First-principles data

MoB$_2$(10-14) deposited on NiB(110) by r²SCAN+rVV10 => work of separation 4.12 J/m², shortest distance across 1.75 Å, contact potential 0.04 eV
C$_6$H$_{10}$Cu$_2$N$_{20}$ (space group P2$_1$/c) by hybrid DFT (HSE06) => computed band gap 2.65 eV
Fe4Pt5Al (space group P4/mmm) by DFT (r2SCAN) => unscreened plasma energy of free electrons 5.91 eV, least unscreened plasma energy over polarisations 5.54 eV, lowest plasmon 22.21 eV, sunlight absorbed by an opaque piece 38 %, daylight through a 10 nm film 18 %, width of hyperbolic range 0.00 eV
C$_{10}$H$_{12}$Cu$_2$N$_{10}$O$_2$ (space group P2$_1$/c) by hybrid DFT (HSE06) => sizes of the largest moments within atomic spheres (Cu) 0.71 μB
C$_7$H$_{12}$O$_6$ (space group P2$_1$) by hybrid DFT (HSE06) => computed least direct gap 6.10 eV, computed band gap with spin-orbit coupling 6.03 eV
MgRb$_2$H$_4$ (space group Pnma) by DFT (r2SCAN) => volume 20.4 Å³ per atom
TaO2 (space group I41/a), at 300 K by DFT (r2SCAN) => frequency below which heat is carried in 100 nm grains (50%) 83 cm-1, frequency below which heat is carried in 100 nm grains (90%) 249 cm-1
Y$_2$SrS$_4$ (space group Cmcm), H interstitial defect ($\mathrm{H_{i}}$) by hybrid DFT (HSE06) => transition level above valence band (+1/0) 2.22 eV, transition level below conduction band (+1/0) 0.02 eV, transition level above valence band (0/-1) 2.22 eV, transition level below conduction band (0/-1) 0.02 eV
Sn$_8$Eu$_3$Ca (space group P-3m1) by PET-OMat-S (machine-learned potential) => highest zone-centre vibration of the computed cell 155.6 cm⁻¹, energy of mixing from CaSn2 and EuSn2 in the P-3m1 structure 1.384 meV/atom
CaAs (space group P-62m), As vacancy, site 4h at 1/3 2/3 0.22, in the growth that favours it most by r²SCAN+rVV10 with HSE06 band edges => formation energy with Fermi level in mid gap 0.50 eV
Hg$_x$Mg$_{1-x}$Te (x = 0.629) (space group F-43m), random alloy by hybrid DFT (HSE06) => computed band gap with spin-orbit coupling 0.81 eV, computed gap bowing 0.50 eV
Y$_2$C$_3$N$_6$ (space group R-3c), N monovacancy (VN), at the chemical potentials of the host's decomposition phases by r²SCAN with HSE06 band edges => formation energy with Fermi level in mid gap 1.80 eV